Compound & Symmetry & Case & Functional & Remark & Result \\
\hline
CoZrSbO6 & P42nm & - & r²SCAN+U and HSE06 & - & k²_max (thickness-shear mode) 0.6 %; largest thin-film piezoelectric coefficient e31,f 0.53 C m⁻²; maximum harvesting FOM (e31,f)²/(ε_0ε_r) 1.5 GPa \\
Ce2Br5 & P21/m & - & r²SCAN+U & - & E_above_hull 0.0 meV per atom; theoretical density 4.91 g cm⁻³ \\
Ti2V2W3 & R-3m & - & DFT (PBEsol) & - & softest optical mode frequency at q = 0 (negative if unstable) 113.9 cm^-1; 300 K lattice-scattering resistivity in the basal plane 26.80 μΩ cm; phonon-induced electrical resistivity in the c direction at 300 K 27.16 μΩ cm; electron-phonon mass enhancement parameter λ 0.772; conduction-electron mean free path at 300 K 2.501 nm \\
FePd6Pt2 & P42/mnm & - & r2SCAN meta-GGA & - & magnitude of the Fe spin magnetic moment with spin-orbit coupling 3.57 μB; magnitude of the Pd spin magnetic moment with spin-orbit coupling 0.33 μB; magnitude of the Pt spin magnetic moment with spin-orbit coupling 0.42 μB; net spin moment μS from a spin-orbit calculation 6.18 μB per formula unit \\
CsLaTe2 & R-3m & - & PET-OMat-S+D3(BJ) (machine-learned potential) & - & bulk modulus B0 26 GPa \\
a-La2O3 & - & B interstitial defect, mean over sites & r2SCAN meta-GGA & the same calculation in HSE06 failed its lab check; a learned potential made the glass & ε(3+/2+) − Ev 3.06 eV; ε(2+/+) − Ev 3.13 eV; ε(3+/+) − Ev 3.09 eV \\
(H3O)Br·2H2O & P1 & - & r²SCAN+rVV10 & - & effective mass of holes at 7° to the a-axis 2.5 m₀; hole effective mass mh* at 8° from [001] 5.7 m₀ \\
CaMgP2O7 (calcium magnesium pyrophosphate) & P-1 & (101)-oriented surface, top layer 2 O, then Mg & r2SCAN meta-GGA & - & γ_surf 0.47 J m-2 \\
P4/nmm SnO(001) on an I-42d CuGaSe2(110) substrate & - & - & r²SCAN+rVV10 with HSE06 band edges & - & valence band offset ΔEv (positive if lower in CuGaSe2) 0.310 eV; conduction band offset ΔEc (positive if lower in CuGaSe2) -0.812 eV \\
AgMgCo2F8 & Amm2 & - & r²SCAN+U & - & ∂Eg/∂p 7.7 meV/GPa; calculated band gap volume deformation potential -0.82 eV; calculated hydrostatic deformation potential of the lowest direct gap (dE/d ln V) -0.97 eV; logarithmic volume derivative of the magnetic moment 0.03; hydrostatic bulk modulus 107 GPa \\
Ti2NbCo6Ni3 & R3m & -1% biaxial strain in the (11-20) plane & DFT (PBEsol) & - & electronic DOS in a window of about ±0.4 eV centered on the Fermi energy 1.101 states/eV per atom; strain energy 3.101 meV per atom; average in-plane normal stress (+ tensile, − compressive) -4.509 GPa \\
La6Co2Ru & C2/m & - & r2SCAN meta-GGA & - & density of electronic states at εF 0.73 per eV per atom \\
La4MnOS6 & P63mc & - & r2SCAN meta-GGA & - & mean-field ordering temperature 108 K; paramagnetic Curie–Weiss temperature -117 K; bandwidth of the spin-wave dispersion 11 meV; maximum spin-wave velocity 5.6 km/s \\
PtPdSi4 & P4/mmm & at 5 GPa & MACE-MPA-0 (machine-learned potential) & - & volume per atom 15.9 Å³ per atom \\
Li2ZnGeS4 & Pc & - & r2SCAN meta-GGA & - & αh 1.53; hole polaron stabilization energy 72 meV; mean polar LO phonon energy 46 meV \\
single-layer BiOI contacted by W(110) & - & - & r²SCAN+rVV10 with HSE06 band edges & this method failed a lab check: a barrier's change between two contacts, against spectra & p-type barrier height 2.628 eV \\